Simulation summary

Q: What does r²SCAN give for hexagonal NiMg₂Ca₂As₃ (P6₃/mmc)?
A: The Ca 3d contribution to N(EF) in states per eV per Ca atom is 0.11, the Ni 3d contribution to N(EF) in states per eV per Ni atom is 1.50, the As 4s contribution to N(EF) in states per eV per As atom is 0.005 and the As 4p contribution to N(EF) in states per eV per As atom is 0.20.

Task: estimate the r²SCAN result for orthorhombic FeMn₅ (Cmmm).
Answer: formation energy per atom 0.04 eV per atom

Task: estimate the HSE result for Mo vacancy in Mo2Se3S (P3m1) (site 1b at 1/3 2/3 0.49).
Answer: Ec − ε(+/0) 1.13 eV, ε(0/−) − Ev 0.56 eV, Ec − ε(0/−) 0.66 eV, ε(−/2−) − Ev 1.11 eV and Ec − ε(−/2−) 0.11 eV

Q: What does PBEsol+SOC give for orthorhombic CoPd₂K₂S₄ (Fmmm)?
A: The DOS near EF (about ±0.2 eV) is 0.351 states/eV per atom, the largest local spin magnetic moment μ_spin is 0.941 μ_B and the largest magnitude of the atomic orbital moment μL is 0.136 μ_B.